monoclinic HfO₂ (P2₁/c), In–Sr complex (InHf–SrHf); PBE0; binding energy for In_Hf (q = -1) + Sr_Hf (q = -2) → (In_Hf-Sr_Hf) (q = -3) (positive means attraction) -0.31 eV
orthorhombic AlNbO₄ (Pnc2); r2SCAN meta-GGA; Raman shift Δν̃ of the most intense peak 764 cm⁻¹; area percentage of the strongest Raman peak 29; scattering efficiency of the strongest Raman line 320 ×10⁻⁹ per cm per sr; sum of the scattering efficiencies of all Raman lines 1100 ×10⁻⁹ per cm per sr; average high-frequency dielectric constant ε_∞ 4.68
C54 TiSi2 (Fddd), (101) surface; r2SCAN meta-GGA; vacuum work function 5.0 eV; vs expt.: TiSi2 (Fddd): work function 3.95 eV
trigonal Cd₃Hg₃S₂Se₄ (P3m1); r2SCAN meta-GGA; atomic volume 28 Å³ per atom
triclinic Co(PF₆)₂ (P1̄); r²SCAN+U+rVV10; calculated energy band gap 4.1 eV
monoclinic ZrO2 (P21/c), Hf on Zr's site next to N on O's site; PBE0 (remark: Hf_Zr–N_O(+5) may not be converged); (5+/4+) thermodynamic transition level above the valence band edge 1.22 eV
orthorhombic MgZr₃PdPt₂In₂ (Amm2); r2SCAN meta-GGA; N_4d(E_F) of Zr in states/(eV·Zr atom) 0.68; N_4d(E_F) of Pd in states/(eV·Pd atom) 0.12; N_5d(E_F) of Pt in states/(eV·Pt atom) 0.15; N_5s(E_F) of In in states/(eV·In atom) 0.024; N_5p(E_F) of In in states/(eV·In atom) 0.30
orthorhombic Sr₅Al₂F₁₆ (Ccce); r2SCAN meta-GGA; Al 3p electron count per atom (filled states) 0.5; barycentre of the filled part of the Al 3p band referenced to the valence band edge E_v -2.89 eV; F 2p electron count per atom (filled states) 5.7; barycentre of the filled part of the F 2p band referenced to the valence band edge E_v -1.29 eV
orthorhombic BaLaTe₄ (Pmma); r2SCAN meta-GGA; mass per unit volume 6.28 g/cc; energy relative to competing phases 66 meV per atom; cohesion energy 3.97 eV/atom; Fermi-level density of states 0.40 per eV per atom
orthorhombic BaNbO₂N (Pmc2₁); r2SCAN meta-GGA; modulus of rigidity (G) 69 GPa; elastic modulus 169 GPa
TiPt8 (I4/mmm), at 600 K; r2SCAN meta-GGA; Λ_median of heat-carrying phonons 6.9 nm; median group velocity v_g of the heat carriers 1.8 km s⁻¹; median τ of heat-carrying phonons 3.2 ps
hexagonal TiNb₅N₆ (P6̄2m); DFT-LDA; calculated energy band gap 0.0 eV
chalcopyrite CuAlSe₂ (I4̄2d), +0.75% strain applied along the [110] axis; HSE06 hybrid DFT; wavenumber of the lowest-lying optical phonon at the Brillouin zone centre (negative if imaginary) 62.74 cm⁻¹
tetragonal GaTiSbO₆ (P4₂nm); r2SCAN meta-GGA; Ga 4s electron count per atom (filled states) 0.5; barycentre of the filled part of the Ga 4s band referenced to the valence band edge E_v -6.28 eV; Ga 4p electron count per atom (filled states) 0.7; barycentre of the filled part of the Ga 4p band referenced to the valence band edge E_v -4.22 eV; Ti 3d electron count per atom (filled states) 1.9; barycentre of the filled part of the Ti 3d band referenced to the valence band edge E_v -3.59 eV
amorphous SiAlOxNy (Si:Al = 85:15, O:N = 48:52); r²SCAN+rVV10 (remark: a learned potential made the glass; this method failed its lab check; its conductivities tend to be low); Allen-Feldman thermal conductivity at 600 K 1.56 W m⁻¹ K⁻¹
Sr3Pd4As4 (Pmmm); r2SCAN meta-GGA; CIELAB lightness 67; a* value -1; CIELAB b* 1; CIELAB chroma C* 1
tetragonal YScCu₂As₄ (P4mm); r2SCAN meta-GGA (remark: metallic, and in good metals electrons carry most of the heat); bulk/shear modulus ratio 1.93; longitudinal acoustic velocity 5.06 km s⁻¹; transverse sound velocity 2.80 km s⁻¹; v_m 3.12 km s⁻¹; characteristic Debye temperature Θ 356 K; κ_min 0.87 W m⁻¹ K⁻¹
Pd3Pt2Cu3 (Immm); r2SCAN meta-GGA; average Bader volume per Pd atom 15.1 Å³; average Bader volume per Pt atom 16.4 Å³; average Bader volume per Cu atom 10.9 Å³
orthorhombic Be₃Zn₃P₄ (Pmm2); DFT (PBEsol); B_0 86 GPa
pyrite-type MgSe₂ (Pa3̄); r2SCAN meta-GGA; mass per unit volume 4.46 g/cc; energy relative to competing phases -12 meV per atom; cohesion energy 3.25 eV/atom
orthorhombic BeCd₂SSe₂ (Imm2); HSE06 hybrid DFT; atomic volume 23 Å³ per atom
wurtzite-stannite Cu₂CdGeS₄ (Pmn2₁); r²SCAN+D4; enthalpy of formation -0.5 eV/atom
hexagonal SrMg₆Au₄ (P6̄m2); r2SCAN meta-GGA; imaginary part of the interband dielectric function at 3 eV 5.5; imaginary part of the interband dielectric function at 5 eV 3.7
Fddd BaAu₂P₄(001) covered by F4̄3m BN(110); r²SCAN+rVV10; shortest interatomic distance across the interface 1.82 angstrom
Cs2Sn(IO3)6 (R-3); r2SCAN meta-GGA; modulus of rigidity (G) 19.5 GPa; elastic modulus 46.5 GPa; Poisson's ratio σ 0.19; mass per unit volume 5.05 g/cc; inverse volume compressibility 25.0 GPa; A^U 0.38
half-Heusler YPdSb, hole carriers; HSE06 + spin-orbit coupling; Seebeck coefficient α for a doping density of 1e+18/cm³ at 300 K 350 μV/K; Seebeck coefficient α for a doping density of 1e+19/cm³ at 300 K 169 μV/K; Seebeck coefficient α for a doping density of 1e+20/cm³ at 300 K 53 μV/K
trigonal K₂Al₂As₂O₇ (P3̄m1); HSE06 hybrid DFT; calculated energy band gap 5.7 eV
orthorhombic TiMo₂Cr₂ (Cmcm); r2SCAN meta-GGA; N_3d(E_F) of Ti in states/(eV·Ti atom) 0.81; N_4d(E_F) of Mo in states/(eV·Mo atom) 0.36; N_3d(E_F) of Cr in states/(eV·Cr atom) 0.71
ScAs3S6 (P21/m); r²SCAN + spin-orbit coupling (remark: The undoped crystal's own electrons and holes change the coefficient by 10 μV/K or more up to 10¹⁸ per cm³ at 600 K and up to 10¹⁹ at 900 K, and the second set's often at heavier doping and lower temperature too. Those values, of which some even have their sign reversed, hang on the gap, and on giving electrons and holes the same relaxation time. r2SCAN usually makes a gap too narrow. HSE06 gives these bands a gap of 1.25 eV); undoped electrical conductivity over relaxation time along the best-conducting direction at 600 K 0.011 ×10¹⁸ per Ω m s; undoped electrical conductivity over relaxation time along the best-conducting direction at 900 K 0.21 ×10¹⁸ per Ω m s; undoped electrical conductivity normalised by relaxation time τ (second principal axis, 600 K) 0.0019 ×10¹⁸ per Ω m s; undoped electrical conductivity normalised by relaxation time τ (second principal axis, 900 K) 0.031 ×10¹⁸ per Ω m s; electrical conductivity divided by relaxation time (undoped, third-best conducting axis, 600 K) 0.0015 ×10¹⁸ per Ω m s; electrical conductivity divided by relaxation time (undoped, third-best conducting axis, 900 K) 0.023 ×10¹⁸ per Ω m s
rhombohedral Y₃Ir₇Zn₂ (R3̄m); r2SCAN meta-GGA; optical reflectivity R at 450 nm 59 %; optical reflectivity R at 550 nm 61 %; optical reflectivity R at 633 nm 68 %; optical reflectivity R at 650 nm 68 %
tetragonal HfNbSn (I4/mmm); r2SCAN meta-GGA; optical reflectivity R at 450 nm 49 %; optical reflectivity R at 550 nm 53 %; optical reflectivity R at 633 nm 55 %; optical reflectivity R at 650 nm 54 %
rhombohedral Cs₂KNpCl₆ (R3̄m); r²SCAN+U; ΔE_hull 22 meV per atom; mass per unit volume 3.37 g/cc